Simulation summary

Calculations on CrCoNi₂S₄ (P4̄2m) with PET-OMat-S (machine-learned potential) yield a cell volume V of 139.1 Å³ and a number of formula units Z of 1. With r2SCAN meta-GGA, we obtain for hexagonal nickel monosulfide a cell volume V of 56.16 Å³ and a number of atoms in the cell of 4. With optB88-vdW, we obtain for D022 NbGa₃ a cell volume V (8 atoms) of 131.0 Å³ and a volume per atom of 16.38 Å³. With DFT (PBE), we obtain for hcp Y (P63/mmc) a cell volume V (2 atoms) of 65.30 Å³.